Computed values

* Sn3Co2 in P63/mmc: DFT (r2SCAN) states at the Fermi level 0.34 per eV per atom
* BiSc6Sb5 in C2/m: r2SCAN+rVV10 states at the Fermi level 0.15 per eV per atom
* IrPtSe4 in P2/m: r2SCAN+rVV10 states at the Fermi level 0.25 per eV per atom
* Sc4GeAs3 in Pm-3m: DFT (r2SCAN) states at the Fermi level 0.26 per eV per atom
* Pt2Mg3La in Immm: DFT (r2SCAN) states at the Fermi level 0.40 per eV per atom
* Pt2CrNb in P4/mmm: DFT (r2SCAN) states at the Fermi level 0.85 per eV per atom
* In7Au4Ba3 in C2/m: DFT (r2SCAN) states at the Fermi level 0.55 per eV per atom
* Au5Ag2Pd5 in C2/m: DFT (r2SCAN) states at the Fermi level 0.39 per eV per atom
* Ir2TaScLa in I-4m2: DFT (r2SCAN) states at the Fermi level 0.71 per eV per atom
* Sc6MgIn5 in Immm: DFT (r2SCAN) states at the Fermi level 0.58 per eV per atom
* GaZnPdMn in F-43m: DFT (r2SCAN) states at the Fermi level 0.34 per eV per atom
* HfUN2 in R-3m: DFT (r2SCAN) states at the Fermi level 0.33 per eV per atom
* Pt6PdNi8 in C2/m: DFT (r2SCAN) states at the Fermi level 0.90 per eV per atom
* Bi3La6AsTe2 in C2/m: r2SCAN+rVV10 states at the Fermi level 0.38 per eV per atom
* Rh3Ni2Y in P6/mmm: DFT (r2SCAN) states at the Fermi level 0.90 per eV per atom
* ZnIrBa3 in P21/m: r2SCAN+rVV10 states at the Fermi level 0.70 per eV per atom
* CuPtLa3 in C2/m: DFT (r2SCAN) states at the Fermi level 0.86 per eV per atom
* Pd12Y3Ca in P4/mmm: DFT (r2SCAN) states at the Fermi level 0.49 per eV per atom
* AuPd5Sr8 in I-4: DFT (r2SCAN) states at the Fermi level 0.40 per eV per atom
* NiLa2P2 in P63/mmc: DFT (r2SCAN) states at the Fermi level 0.27 per eV per atom
* Ag4Au4In in I4/mmm: DFT (r2SCAN) states at the Fermi level 0.28 per eV per atom
* Pt2RhBa6 in Pnnm: DFT (r2SCAN) states at the Fermi level 0.60 per eV per atom
* PtLa4PTe2 in P2/m: r2SCAN+rVV10 states at the Fermi level 0.75 per eV per atom
* Ca3Ni2Si7 in Cmmm: DFT (r2SCAN) states at the Fermi level 0.44 per eV per atom
* RhRuFeGe in F-43m: DFT (r2SCAN) states at the Fermi level 0.49 per eV per atom
* Co2Zr3Sc in Pmc21: DFT (r2SCAN) states at the Fermi level 0.93 per eV per atom
* PtMn4Hf5 in P4/mmm: DFT (r2SCAN) states at the Fermi level 0.77 per eV per atom
* Co3Si4 in Pnma: DFT (r2SCAN) states at the Fermi level 0.14 per eV per atom
* ordered Ba0.2Sr0.8Zn in P4/mmm: DFT (r2SCAN) states at the Fermi level 0.64 per eV per atom
* SnCuNb in Pnma: DFT (r2SCAN) states at the Fermi level 0.11 per eV per atom
* Bi2SnLa4Te in I-4m2: r2SCAN+rVV10 states at the Fermi level 0.16 per eV per atom
* Zn5Co5Y2 in Pmmm: DFT (r2SCAN) states at the Fermi level 0.51 per eV per atom